Calculated properties

According to r2SCAN, Li6MgTe4 (P-4m2) has a cell volume V of 548.9 Å³ and a number of formula units Z of 2.
According to r2SCAN, YLuO3 (Pm-3m) has a cell volume V (Z = 1) of 73.16 Å³.
At the r²SCAN+D3(BJ) level, CaF6MgRb2 (Fm-3m) shows a cell volume V (40 atoms) of 602.3 Å³.
According to SevenNet-0 (machine-learned potential), FeLa2O6Sc (P-6m2) (remark: not the ground state) has a cell volume V of 149.7 Å³ and a number of formula units Z of 1.
At the r2SCAN level, Ba2ScVO6 (Fm-3m) shows a cell volume V of 521.2 Å³ and a number of formula units Z of 4.
According to PET-MAD-S 1.6 (machine-learned potential), Cu4Mg2S3Se3 (P3m1) has a cell volume V (12 atoms) of 244.5 Å³.
At the HSE06 level, CuO8W2Y (P-1) shows a cell volume V (Z = 1) of 156.2 Å³.
According to r2SCAN, IrOs2W (Cmcm) has a cell volume V of 230.9 Å³ and a number of atoms in the cell of 16.
At the rSCAN level, Ba2PCl (R-3m) shows a cell volume V (hexagonal axes, 12 atoms) of 424.7 Å³.
According to r²SCAN+rVV10, chalcopyrite GaLiTe2 has a cell volume V (Z = 4) of 471.7 Å³.
At the MACE-MPA-0 (machine-learned potential) level, FeHfNiSi2 (I-4m2) shows a cell volume V (Z = 2) of 136.6 Å³.
At the vdW-DF2 level, rock-salt AgBr (Fm-3m) shows a cell volume V (Z = 4) of 220.3 Å³.
According to LDA, GaTe (R3m) has a cell volume V (hexagonal axes, Z = 6) of 343.4 Å³.
At the r2SCAN level, LuO6RbSbY (C2) shows a cell volume V of 1966 Å³, a number of atoms in the cell of 120 and a volume per atom of 16.38 Å³.
At the r2SCAN level, hexagonal Li3P (P63/mmc) shows a cell volume V (Z = 2) of 116.1 Å³.
According to r²SCAN+rVV10, AgAuTe (C2/m) has a cell volume V (Z = 4) of 290.2 Å³.
According to PBEsol, BeCl3Cs (C2/m) has a cell volume V (Z = 4) of 561.2 Å³.
At the r2SCAN level, HfSb2Se2Sr (P4mm) shows a cell volume V of 154.6 Å³, a number of atoms in the cell of 6 and a volume per atom of 25.76 Å³.
According to LDA, B2GaSb3 (P3m1) has a cell volume V (Z = 2) of 250.5 Å³.
At the r2SCAN level, brannerite-type CdV2O6 (C2/m) shows a cell volume V (Z = 2) of 214.6 Å³.
According to r²SCAN+rVV10, SrThBr6 (R-3) has a cell volume V (hexagonal axes, 24 atoms) of 871.0 Å³.
At the MACE-MPA-0 (machine-learned potential) level, Na4ReN2S (P4/mmm) shows a cell volume V of 142.0 Å³, a number of atoms in the cell of 8 and a volume per atom of 17.75 Å³.
At the MACE-MPA-0 (machine-learned potential) level, half-Heusler PtSbTm shows a cell volume V of 279.3 Å³ and a number of formula units Z of 4.
According to PET-MAD-S 1.6+D3(BJ) (machine-learned potential), AsLaSeSr (C2) has a cell volume V of 952.5 Å³ and a number of formula units Z of 8.